Simulation summary

When α-strontium phosphate (0001) is calculated with band alignment in G0W0 (on r²SCAN's bands), the surface ionisation energy by G0W0 at the most stable face is 6.45 eV and the surface electron affinity by G0W0 is -2.43 eV. When the (101) surface of tetragonal YOF [P4/nmm] is calculated with band alignment in G0W0 (on r²SCAN's bands), the surface ionisation energy by G0W0 at the most stable face is 7.82 eV and the surface electron affinity by G0W0 at the most stable face is 0.45 eV.